Th2GeC (space group R-3m) by r2SCAN+rVV10 -> cell volume (hexagonal axes) 278.6 Å³, number of formula units Z 3, volume per atom 23.22 Å³
Mg2DyIn3 (space group Cmmm) by GGA-PBEsol -> cell volume V 278.1 Å³, number of formula units Z 2
AgAuAl2 (space group P4mm) by GAM (remark: doubtful: it relaxed to a cell whose proportions differ from the given one's by over 8%) -> volume of the conventional unit cell (4 atoms) 67.06 Å³
SrPd2GaAl (space group I-4m2) by OFR2 -> volume of the unit cell (10 atoms) 198.0 Å³
Zr3S2Se3Te (space group Cm) by r2SCAN+D3(BJ) -> unit cell volume 466.2 Å³, number of atoms in the cell 18
MgPb4S5 (space group R-3m) by LDA -> unit cell volume (hexagonal axes) 714.0 Å³, number of formula units Z 3
Cd3Se2Te (space group I-4m2) by vdW-DF-C09 -> unit cell volume (12 atoms) 365.4 Å³, volume per atom 30.45 Å³
SrAl2ZrO6 (space group P4/mmm) by GGA-PBE -> volume of the unit cell 103.4 Å³, number of formula units Z 1, volume per atom 10.34 Å³
LaRu2SiP (space group I4mm) by revTPSS -> cell volume V (10 atoms) 169.5 Å³
ScAl2N3 (space group Immm) by r²SCAN -> cell volume V (12 atoms) 112.8 Å³, volume per atom 9.401 Å³
Mg5Fe2O8 (space group P-3m1) by HSE -> volume of the conventional unit cell (15 atoms) 158.1 Å³, volume per atom 10.54 Å³
LiReO4 (space group P-43m) by GGA-PBE -> cell volume 83.82 Å³, number of atoms in the cell 6